DFT results

LaYSc2O6 (I-42m) by DFT-PBE → conventional cell volume (Z = 2) 260.1 Å³, volume per atom 13.01 Å³
intermetallic CoNi4Ag3 (Cmmm) by EAM (force field) → conventional cell volume 219.7 Å³, number of atoms in the cell 16
Zr2B (R-3m) by vdW-DF3-opt2 → conventional cell volume (hexagonal axes) 300.6 Å³, number of atoms in the cell 18, volume per atom 16.70 Å³
SnSiO4 (C2221) by DFT-PBE → conventional cell volume 418.8 Å³, number of formula units Z 4, volume per atom 17.45 Å³